DFT (r2SCAN) gives monoclinic Sr2GeS8O28 [P21/c] an energy above hull of 0.0 meV/atom, a cohesive energy of 4.49 eV/atom and a density of 2.82 g/cm³.

DFT (r2SCAN) gives monoclinic Cs6Au5H [C2/m] an energy above hull of 64 meV/atom, a cohesive energy of 2.25 eV/atom, a density of 5.41 g/cm³ and a formation energy with spin-orbit coupling of -0.232 eV/atom.

DFT (r2SCAN) gives monoclinic NpPuO5 [C2/c] an energy above hull of 63 meV/atom, a cohesive energy of 6.28 eV/atom, a density of 8.32 g/cm³ and a formation energy with spin-orbit coupling of -3.217 eV/atom.

DFT (r2SCAN) gives orthorhombic Ba2Sc2O5 [Pbam] an energy above hull of 18 meV/atom, a cohesive energy of 6.35 eV/atom and a density of 5.24 g/cm³.

DFT (r2SCAN) gives monoclinic CaHf(AsO4)2 [C2/m] an energy above hull of 30 meV/atom, a cohesive energy of 5.45 eV/atom, a density of 4.90 g/cm³ and a formation energy with spin-orbit coupling of -2.370 eV/atom.

DFT (r2SCAN) gives orthorhombic Rb(HF)(H2PO4) [Pna21] an energy above hull of 0.0 meV/atom, a cohesive energy of 4.26 eV/atom and a density of 2.69 g/cm³.

DFT (r2SCAN) gives monoclinic LaMnN3 [C2/m] an energy above hull of 84 meV/atom, a cohesive energy of 5.15 eV/atom and a density of 5.52 g/cm³.

DFT (r2SCAN) gives monoclinic Na2Cr2TaSe6 [C2/m] an energy above hull of 59 meV/atom, a cohesive energy of 3.93 eV/atom, a density of 5.30 g/cm³ and a formation energy with spin-orbit coupling of -1.001 eV/atom.

r²SCAN+rVV10 gives monoclinic Lu(OH)2Br [P21/m] an energy above hull of 0.0 meV/atom, a cohesive energy of 4.92 eV/atom and a density of 6.61 g/cm³.

DFT (r2SCAN) gives tetragonal PbHg2F8 [I-42m] an energy above hull of 17 meV/atom, a cohesive energy of 2.79 eV/atom, a density of 7.88 g/cm³ and a formation energy with spin-orbit coupling of -1.767 eV/atom.

r²SCAN+rVV10 predicts that tetragonal ordered Cs0.5Rb0.5InCl4 [I-4] has an energy above hull of 52 meV/atom, a cohesive energy of 3.21 eV/atom and a density of 3.08 g/cm³.

r²SCAN+rVV10 predicts that Cs3Rb2TlBr6 [C2/m] has an energy above hull of 33 meV/atom, a cohesive energy of 3.09 eV/atom, a density of 4.07 g/cm³ and a formation energy with spin-orbit coupling of -1.801 eV/atom.

r²SCAN+rVV10 gives orthorhombic CsBeUSe3 [Cmcm] an energy above hull of 53 meV/atom, a cohesive energy of 4.47 eV/atom, a density of 5.66 g/cm³ and a formation energy with spin-orbit coupling of -1.324 eV/atom.

In experiments on Ca3AlN3 (P21/c), the density is 2.993 g/cm³ (monoclinic, single crystal, calculated from X-ray cell). DFT (r2SCAN) gives monoclinic Ca3AlN3 [P21/c] an energy above hull of 0.0 meV/atom, a cohesive energy of 4.67 eV/atom and a density of 3.09 g/cm³.

DFT (r2SCAN) predicts that monoclinic Li4HfGeO6 [C2] has an energy above hull of 47 meV/atom, a cohesive energy of 5.32 eV/atom, a density of 5.56 g/cm³ and a formation energy with spin-orbit coupling of -2.522 eV/atom.

r²SCAN+rVV10 predicts that BaGdCuSe3 [Cmcm] has an energy above hull of 0.0 meV/atom, a cohesive energy of 4.96 eV/atom and a density of 6.38 g/cm³.